Simulation summary

Zn2PtO4 [Imma], (001) surface
functional: r2SCAN+rVV10
surface energy σ: 1.60 J m-2